{"formula": "HfSi3C4", "sg": "P-4m2", "xc": "GFN1-xTB (tight binding)", "unit cell volume (Z = 1) [Å³]": 99.97}